RuCoSi (Pnma, No. 62) by DFT (r2SCAN) => elastic tensor component C11 437 GPa, elastic tensor component C12 184 GPa, elastic tensor component C13 150 GPa, elastic tensor component C22 297 GPa, elastic tensor component C23 148 GPa, elastic tensor component C33 424 GPa
Ba4GeBr4 (C2/m, No. 12) by rev-vdW-DF2 => CBM effective mass 0.54 m0
SrNa4F6 (R-3c, No. 167) by DFT (r2SCAN) => NN Na–F separation 2.28 Å, NN Sr–F separation 2.37 Å
Zn2CuNi (P4/mmm, No. 123) by DFT (r2SCAN) => Ni-site V_zz 1.89 ×10²¹ V/m², Ni-site field-gradient asymmetry parameter 0.00, Ni quadrupolar coupling constant C_Q (absolute value) 7.39 MHz, highest-frequency Ni NQR line 3.69 MHz, Cu-site V_zz 1.72 ×10²¹ V/m², Cu-site field-gradient asymmetry parameter 0.00
CsYZnTe3 (Cmcm) by r2SCAN+rVV10 => elastic tensor component C11 55.1 GPa, elastic tensor component C12 13.6 GPa, elastic tensor component C13 8.9 GPa, elastic tensor component C22 28.1 GPa, elastic tensor component C23 10.6 GPa, elastic tensor component C33 68.0 GPa
AgNa3O2 (Ibam), Ho-on-Na substitution, Wyckoff position 4a (0, 0, 0.25) by r2SCAN with HSE06 band edges (remark: further charges may be stable; 4f levels left out) => trap level E_t − E_v (2+/+) 1.65 eV, trap depth E_c − E_t (2+/+) 0.63 eV, trap level E_t − E_v (+/0) 2.09 eV
GaKH2 (Cmcm, No. 63) by DFT (r2SCAN) => H 1s PDOS per atom integrated over occupied states 1.2, hydrogen 1s band centre (filled states only, valence band top at zero) -4.29 eV
BeY2Si2 (Cmcm, No. 63) by DFT (r2SCAN) (remark: the magnetic order is undecided) => maximum local magnetic moment 0.16 μ_B, J_s 0.00 T, absolute spin polarisation at the Fermi level 0.00 %, energy by which FM order is favored over the best competing order -3 meV per magnetic atom
AuAsTe (Pca21, No. 29) by r2SCAN+rVV10 => bulk/shear modulus ratio 2.02, speed of longitudinal sound waves 2.78 km s⁻¹, sound velocity v_T (shear mode) 1.52 km s⁻¹, v_m 1.70 km s⁻¹, θ_D 171 K, minimum lattice thermal conductivity κ_min 0.37 W/(m K)
Mn6FeCo (P4/mmm) by DFT (r2SCAN) => bulk modulus K 112 GPa
IrSc6Se2 (P-62m, No. 189) by DFT (r2SCAN) => bulk resistivity times mean free path along the axis where the product is largest 39.3 ×10⁻¹⁶ Ω m²
AlGa3Sc2 (P63/mmc, No. 194) by DFT (r2SCAN) => Al-site field-gradient asymmetry parameter 0.00, Al quadrupolar coupling constant C_Q (absolute value) 6.37 MHz, highest-frequency Al NQR line 1.91 MHz
Rh3NpH (Pm-3m, No. 221) by DFT (r2SCAN) => free-carrier plasma energy without interband screening 4.87 eV, lowest plasmon energy 11.46 eV, solar absorptance at zero transmittance 45 %, visible light transmittance of a 10 nm film 32 %, mean ε2 over 800–2500 nm (interband only, no Drude term) 34
Rb6Ba2Pd (P-3m1) by r2SCAN+rVV10 => current spin polarization (I_maj − I_min)/(I_maj + I_min) 0.00 %, rms Fermi velocity 6.18 10⁵ m/s, smallest unscreened plasma frequency for any polarisation direction 2.53 eV, product of bulk resistivity and electron mean free path 30.7 10⁻¹⁶ Ω m², ρλ figure of merit along the optimum axis 26.1 10⁻¹⁶ Ω m², resistivity × electron MFP, worst axis 47.0 10⁻¹⁶ Ω m²
Ga2Ba6O (P21/c, No. 14), (10-4) face by DFT (r2SCAN) (remark: on (10−4), N next to Ba, H to Ba and Ga) => DFT-r2SCAN energy of side-by-side NH3 dissociation products -1.52 eV
Cs2SiSeS2 (C2/m) by r2SCAN+rVV10 => V/N 34.1 Å³/atom
ZnGdPO (R-3m, No. 166), for T = 600 K by DFT (r2SCAN) => phonon frequency below which 50% of the heat is carried 50 cm-1, phonon frequency below which 90% of the heat is carried 118 cm-1
Ga3Cu4PdY2 (P-4m2, No. 115) by DFT (r2SCAN) => bulk resistivity times mean free path along the axis where the product is largest 25.7 ×10⁻¹⁶ Ω m²
Cu2Ga2Se3S (C2), Cu on Ga's site, in the growth that favours it most by r2SCAN with HSE06 band edges (remark: further charges may be stable) => formation energy at the VBM for charge state 0 0.66 eV, formation energy at the VBM for charge state -1 1.41 eV, formation energy at the VBM for charge state -2 1.98 eV
Ti3Zn2O8 (C2/m, No. 12), (31-1) face, outermost layer O, subsurface O and Ti, from the bulk band edges by DFT (r2SCAN) => surface ionization potential 7.39 eV
Ru2CoCu (P-6m2), (11-20) surface, 7.8 Å film by DFT-PBEsol => magnetic moment 0.46 μB per atom
BeNaAs (P63/mmc, No. 194), temperature: 900, bands: hse06, carriers: holes, doping: 19 by perturbation theory (r2SCAN) => electronic dielectric constant supplied to AMSET 7.1
SnPtO4 (P2/m, No. 10) by r2SCAN shifted to the HSE06 gap => theoretical offset of the absorption onset above the band gap 0.02 eV, lowest photon energy with direct absorption coefficient α_dir ≥ 10 μm⁻¹ 3.66 eV, α_dir(589 nm) 1.5 per μm, ideal solar cell efficiency η (thickness L = 0.5 μm, direct absorption) 26.0 %
NbSiTe (P4/nmm, No. 129) by r2SCAN+rVV10 => N(E_F) with SOC 0.43 per eV per atom
SnS2O6F2 (P21/c), (100) surface, ending in O (out of SnO) over Sn (out of SnO) and O by r2SCAN+rVV10 => specific surface energy 0.22 J/m2
ScIr4CuGa2 (P4/mmm) by DFT (r2SCAN) => N(E_F) with SOC 0.35 per eV per atom
NiAs-type chromium monotelluride by DFT-PBEsol => electrical resistivity at 300 K 34.0 uOhm cm [experiment: resistivity 500 μΩ cm (B8_1 (NiAs type), 298 K)]
Al5CoY (P4/mmm, No. 123) by r2SCAN+rVV10 => V/N 17.0 Å³/atom
SrAgScSe3 (P21/m) by DFT (r2SCAN) => static dielectric constant ε_0 17.5
ScAgAu3 (Cm) by DFT (r2SCAN) => CIELAB lightness L* 80, CIELAB red-green coordinate a* 2, CIELAB yellow-blue coordinate b* 3, CIELAB chroma C* 4
C9H10O4 (P-1, No. 2) by r2SCAN+rVV10 => hole mass 9° off [110] 3.4 m0, hole mass 17° off [1−1−1] 6.6 m0, hole mass 20° off [101] 9.2 m0
Cu3As (I-43d) by DFT (r2SCAN) => Cu 3d PDOS at E_F (states/eV/Cu atom) 0.096, As 4s PDOS at E_F (states/eV/As atom) 0.019, As 4p PDOS at E_F (states/eV/As atom) 0.34